| compound | space group | theory | result |
|---|---|---|---|
| IrSn2 | Fm-3m | r2SCAN | position of the strongest Raman peak 148 cm⁻¹ |
| chalcopyrite zinc germanium arsenide | - | r2SCAN | large-polaron binding energy for holes 2 meV; Fröhlich binding energy for electrons 1 meV |
| Hf3VSe8 | R-3m | r2SCAN+rVV10 | computed bandgap energy 0.0 eV |
| Ca3Sc2NpN6 | C2/m | r2SCAN | magnitude of the Np spin magnetic moment with spin-orbit coupling 1.04 Bohr magnetons; net spin magnetic moment including spin–orbit interaction 0.95 μB per formula unit |